hexagonal boron nitride, N-on-B antisite defect paired with a N-on-B antisite defect (NB–NB) | r²SCAN | binding energy ($\mathrm{N_{B}}^{•}$ + $\mathrm{N_{B}}^{•}$ → ($\mathrm{N_{B}}$–$\mathrm{N_{B}}$)$^{••}$, positive = bound) -0.96 eV | binding energy ($\mathrm{N_{B}}^{×}$ + $\mathrm{N_{B}}^{•}$ → ($\mathrm{N_{B}}$–$\mathrm{N_{B}}$)$^{•}$, positive = bound) 0.15 eV | binding energy ($\mathrm{N_{B}}^{×}$ + $\mathrm{N_{B}}^{×}$ → ($\mathrm{N_{B}}$–$\mathrm{N_{B}}$)$^{×}$, positive = bound) 0.13 eV
PTi$_{3}$ (Pm-3n, No. 223) | PET-MAD-S 1.6 (machine-learned potential) | ΔH$_{f}$ -0.70 eV per atom
CuHfInPd (Imm2, No. 44) | LDA | density of states N(E) averaged over approximately E$_{F}$ ± 0.4 eV 0.408 states/eV per atom
MgCd4O5 (I-4) | HSE06 | computed E$_{g}$ 1.63 eV